Within vdW-DF3-opt2, BaV6O11 in P63/mmc is found to have a magnetic moment of 1.22 μB per formula unit. trigonal HfZrVS6 in P312, No. 149 was studied in rMGGAC (remark: another spin order may be lower), where its magnetic moment equals 1.00 μB per formula unit. Within DFT-LDA, rhombohedral Mg2Fe3Al in R-3m, No. 166 (remark: other calculations of this phase find no net moment) is found to have a magnetic moment of 4.42 μB per formula unit. cubic Ni2GaO4 in Fd-3m, No. 227 was studied in r²SCAN, where its magnetic moment equals 3.00 μB per formula unit. Within r2SCAN+U, tetragonal ZrVO4 in I4_1/a, No. 88 (remark: the magnetic order is undecided) is found to have a magnetic moment of 1.00 μB per formula unit. Within vdW-DF3-opt2, orthorhombic PbS in Cmcm, No. 63 is found to have a magnetic moment of 0.00 μB per formula unit. Within r²SCAN, orthorhombic LaY3Co4 in Imm2, No. 44 (remark: another spin order may be lower) is found to have a magnetic moment of 2.31 μB per formula unit. rhombohedral NiTi(BO3)2 in R-3, No. 148 was studied in GGA-PBE, where its magnetic moment equals 0.00 μB per formula unit. trigonal Co2Pd in P-3m1, No. 164 was studied in GGA-PBEsol, where its magnetic moment equals 3.81 μB per formula unit. Within HSE, perovskite MgNi3C is found to have a magnetic moment of 0.82 μB per formula unit. rhombohedral MgZnO2 in R-3m, No. 166 was studied in HSE, where its magnetic moment equals 0.00 μB per formula unit. monoclinic V2(SO4)3 in C2/c, No. 15 was studied in r2SCAN+U, where its magnetic moment equals 4.00 μB per formula unit. Within r²SCAN, monoclinic CuMnOF3 in P2_1, No. 4 is found to have a magnetic moment of 0.00 μB per formula unit. cubic KF in Pm-3m, No. 221 was studied in HSE, where its magnetic moment equals 0.00 μB per formula unit. Within HSE, monoclinic Pb2Mn2S3Te in Pm, No. 6 (remark: not the ground state) is found to have a magnetic moment of 10.0 μB per formula unit. Within r²SCAN, monoclinic CaAgI3 in C2/c, No. 15 is found to have a magnetic moment of 0.00 μB per formula unit. tetragonal Ag2BiNi2(AsO4)3 in I4_1/acd, No. 142 was studied in r2SCAN+U (remark: the magnetic order is undecided), where its magnetic moment equals 4.0 μB per formula unit. trigonal FeIn36Te18Se17 in P3m1, No. 156 was studied in r2SCAN+rVV10, where its magnetic moment equals 0.00 μB per formula unit. monoclinic HfV2Te4 in Cm, No. 8 was studied in r²SCAN, where its magnetic moment equals 0.00 μB per formula unit. Within r²SCAN, monoclinic Cu2IrO3 in C2/m, No. 12 is found to have a magnetic moment of 1.00 μB per formula unit. Within HSE, monoclinic Mn3GeO8 in C2/m, No. 12 is found to have a magnetic moment of 0.00 μB per formula unit. Within r²SCAN, cubic K2UZrO6 in Fm-3m, No. 225 is found to have a magnetic moment of 0.00 μB per formula unit. Within r²SCAN, orthorhombic Ru2Co2Ni3 in Cmmm, No. 65 (remark: another spin order may be lower) is found to have a magnetic moment of 8.64 μB per formula unit. orthorhombic NaGaTe2 in Cmc2_1, No. 36 was studied in r²SCAN, where its magnetic moment equals 0.00 μB per formula unit. kyawthuite (BiSbO4) in C2/c, No. 15 was studied in r²SCAN, where its magnetic moment equals 0.00 μB per formula unit. ZrCuSiAs-type LaZnAsO in P4/nmm, No. 129 was studied in r2SCAN+rVV10, where its magnetic moment equals 0.00 μB per formula unit. Within r²SCAN, hexagonal AgHF2 in P-6m2, No. 187 is found to have a magnetic moment of 0.00 μB per formula unit. Within r2SCAN+rVV10, monoclinic ZnIn2(P2S6)2 in P2/c, No. 13 is found to have a magnetic moment of 0.00 μB per formula unit. Within r²SCAN, cubic LiCa2ReH6 in Fm-3m, No. 225 is found to have a magnetic moment of 0.00 μB per formula unit. cubic NaCd3 in Fm-3m, No. 225 was studied in r²SCAN, where its magnetic moment equals 0.00 μB per formula unit. triclinic BaTi6O13 in P-1, No. 2 was studied in r²SCAN, where its magnetic moment equals 0.00 μB per formula unit. Within r²SCAN, Ni2PtB in Cmcm is found to have a magnetic moment of 0.00 μB per formula unit.